Task: estimate the PET-OMat-S (machine-learned potential) result for ordered In0.5Al0.5 in R-3m, No. 166 (remark: doubtful: it relaxed to a cell whose proportions differ from the given one's by over 8%).
Answer: volume of the unit cell (hexagonal axes) 132.8 Å³ and number of atoms in the cell 6

Q: What does GGA-PBEsol give for Ca2Bi3 in Immm, No. 71?
A: The volume of the unit cell (Z = 2) is 313.2 Å³.

Q: What does r²SCAN give for Hf5C4Cl2 in P-3m1?
A: The volume of the unit cell (Z = 1) is 166.3 Å³.

Q: What does r²SCAN give for LaPdGa2Ge in Imm2, No. 44?
A: The volume of the unit cell is 195.7 Å³ and the number of formula units Z is 2.

Q: What does r²SCAN give for body-centered cubic Au?
A: The volume of the unit cell is 35.34 Å³ and the number of atoms in the cell is 2.

Q: What does HSE12s give for MgCdRh2Ge in Cm?
A: The volume of the unit cell (Z = 2) is 171.2 Å³.

Task: estimate the HSEsol result for NaBa4Sb3O12 in Im-3m, No. 229.
Answer: volume of the unit cell (40 atoms) 553.2 Å³

Q: What does MACE-MPA-0 (machine-learned potential) give for Ti5Ru in Cmmm, No. 65?
A: The volume of the unit cell is 193.4 Å³ and the number of atoms in the cell is 12.

Q: What does r²SCAN give for Cs2PbTiO4 in R-3m?
A: The volume of the unit cell (hexagonal axes, Z = 6) is 1146 Å³.

Q: What does GGA-PBE give for HfZrCSi in P4/mmm?
A: The volume of the unit cell is 64.61 Å³ and the number of formula units Z is 1.

Task: estimate the PET-MAD-S 1.6 (machine-learned potential) result for PbBPO5 in P3121.
Answer: volume of the unit cell (24 atoms) 286.2 Å³

Task: estimate the PBE0 result for Pb2CdSnTe4 in R-3m, No. 166.
Answer: volume of the unit cell (hexagonal axes) 774.0 Å³ and number of formula units Z 3

Task: estimate the HSE12s+SOC result for Ge3Si4C7 in R3m, No. 160.
Answer: volume of the unit cell (hexagonal axes) 456.2 Å³, number of formula units Z 3 and volume per atom 10.86 Å³

Task: estimate the vdW-DF-cx result for AlBNSb in Cm, No. 8.
Answer: volume of the unit cell (16 atoms) 253.7 Å³ and volume per atom 15.86 Å³

Task: estimate the GGA-PBEsol result for CoRhAu in P4/nmm, No. 129.
Answer: volume of the unit cell (Z = 2) 82.64 Å³ and volume per atom 13.77 Å³

Q: What does r²SCAN give for LaSnAgN in Cmcm?
A: The volume of the unit cell (16 atoms) is 319.9 Å³.

Q: What does PET-OMAD-S (machine-learned potential) give for ordered GaTe0.75S0.25 in Cmmm, No. 65?
A: The volume of the unit cell is 799.2 Å³ and the number of atoms in the cell is 32.

Task: estimate the EAM (force field) result for CoPt7 in I4/mmm, No. 139.
Answer: volume of the unit cell 232.0 Å³ and number of atoms in the cell 16

Task: estimate the PBE+D3(BJ) result for ordered Sn0.5Ge0.5O2 in I41md, No. 109.
Answer: volume of the unit cell 268.3 Å³ and number of atoms in the cell 24

Q: What does MACE-MPA-0+D3(BJ) (machine-learned potential) give for HfZrTi2O8 in Pmm2, No. 25?
A: The volume of the unit cell is 127.5 Å³ and the number of formula units Z is 1.

Q: What does GGA-PBEsol give for Pb3Ga5 in C222, No. 21?
A: The volume of the unit cell (Z = 2) is 369.6 Å³ and the volume per atom is 23.10 Å³.

Q: What does r²SCAN give for PbFCl-type GdOCl?
A: The volume of the unit cell is 104.6 Å³ and the number of formula units Z is 2.

Task: estimate the PET-OMAD-S (machine-learned potential) result for B3SbN2As2 in P3m1.
Answer: volume of the unit cell (8 atoms) 102.2 Å³

Task: estimate the rSCAN result for GaSb-I.
Answer: volume of the unit cell (Z = 4) 230.3 Å³

Q: What does RPBE give for antifluorite Ca2Si?
A: The volume of the unit cell is 378.9 Å³ and the number of atoms in the cell is 12.

Q: What does MS2 give for CaF2-type FeSi2?
A: The volume of the unit cell is 154.5 Å³, the number of formula units Z is 4 and the volume per atom is 12.88 Å³.

Q: What does r2SCAN+rVV10 give for NaSbO2 in C2/c?
A: The volume of the unit cell is 238.9 Å³ and the number of atoms in the cell is 16.

Task: estimate the PET-OMAD-S (machine-learned potential) result for TaV3CN in Imm2, No. 44.
Answer: volume of the unit cell (12 atoms) 138.6 Å³ and volume per atom 11.55 Å³

Task: estimate the r²SCAN result for TiNiRhIn in F-43m, No. 216.
Answer: volume of the unit cell (16 atoms) 238.1 Å³

Task: estimate the r²SCAN result for Lu2CO in R-3m.
Answer: volume of the unit cell (hexagonal axes) 168.6 Å³, number of formula units Z 3 and volume per atom 14.05 Å³

Q: What does GGA-PBEsol give for SrCaNi2C2 in Fmmm, No. 69?
A: The volume of the unit cell (48 atoms) is 787.5 Å³ and the volume per atom is 16.41 Å³.

Task: estimate the GGA-PBE result for Pb2ZrSnO6 in Pmm2, No. 25.
Answer: volume of the unit cell (10 atoms) 146.2 Å³ and volume per atom 14.62 Å³